r²SCAN run on Ce2UAs2N2 in C2/m finished: NN U–N separation = 1.94 Å, NN Ce–N separation = 2.48 Å, NN U–As separation = 2.87 Å
r²SCAN run on Mo1 Si1 V2 (110) surface in Ama2, orthorhombic, 7.7 Å film finished: E_surf = 2.85 J/m^2